First-principles data

r2SCAN gives AlCr6Si (Pm-3) a volume of the conventional unit cell (8 atoms) of 99.20 Å³. r2SCAN predicts that Sn2La2S3OCl2 (Pm) has a volume of the conventional unit cell (Z = 1) of 295.7 Å³ and a volume per atom of 29.57 Å³.